DFT results

Formula  Symmetry  Functional  Net magnetic moment [μB/atom]
V6KSe8  P1  r²SCAN+rVV10  0.0